[SevenNet-0 (machine-learned potential)] Al2FeRu (No. 123): unit cell volume = 51.40 Å³, number of atoms in the cell = 4